DFT results

[r²SCAN+D4] Li2B4O7 (I4_1cd): unit cell volume (104 atoms) = 914.2 Å³
[DFT-PBEsol] NiAs-type PtSn (P63/mmc): unit-cell volume (4 atoms) = 80.15 Å³
[DFT (r2SCAN)] MgNi3B (Pm-3m): volume of the conventional unit cell (5 atoms) = 56.05 Å³
[DFT (r2SCAN)] RhB8 (P-3m1): conventional cell volume = 203.6 Å³, number of atoms in the cell = 27, volume per atom = 7.540 Å³
[PET-MAD-S 1.6 (machine-learned potential)] ordered Mg0.5Hg0.5SnP2 (I-4): cell volume (16 atoms) = 405.0 Å³
[r²SCAN+rVV10] LiTlTe2 (I-42d): volume of the conventional unit cell = 537.9 Å³, number of formula units Z = 4
[DFT (LDA)] ordered HgS0.5Se0.5 (R3m): cell volume V (hexagonal axes) = 317.1 Å³, number of atoms in the cell = 12
[DFT-PBEsol] PbZnSeTe (P2/m): cell volume = 203.6 Å³, number of atoms in the cell = 8